LiKF2 (P4/nmm) by DD-r2SCANH => calculated band gap 12.93 eV
CrSrN2 (P2_1/c) by HSE06 => calculated band gap 1.21 eV